DFT results

formula, symmetry, functional, remark, result
CsYTe2 (cesium yttrium telluride), "R-3m, No. 166", r²SCAN, -, "volume of the conventional unit cell (hexagonal axes, Z = 3) 477.6 Å³"
SrCaRu2O6 (strontium calcium ruthenium oxide), "P4/mmm, No. 123", PBEsol, doubtful, volume of the conventional unit cell 117.7 Å³; number of formula units Z 1; volume per atom 11.77 Å³
InMnVH6, P312, PBEsol, -, volume of the conventional unit cell 89.13 Å³; number of formula units Z 1; volume per atom 9.903 Å³
Nb-Fe compound Nb2Fe, "I4/mmm, No. 139", LDA, -, volume of the conventional unit cell (6 atoms) 88.48 Å³; volume per atom 14.75 Å³
vacancy-ordered double perovskite SnCs2Br6, "Fm-3m, No. 225", r²SCAN, -, volume of the conventional unit cell 1324 Å³; number of atoms in the cell 36; volume per atom 36.78 Å³
ZrIrSi2 (zirconium iridium silicide), "Cmcm, No. 63", r²SCAN, -, volume of the conventional unit cell 258.7 Å³; number of atoms in the cell 16
BeCu2Br4, I-42m, LDA, -, volume of the conventional unit cell 306.1 Å³; number of formula units Z 2
V2O5 (vanadium oxide), "Cmm2, No. 35", r²SCAN, -, volume of the conventional unit cell (Z = 2) 175.1 Å³; volume per atom 12.51 Å³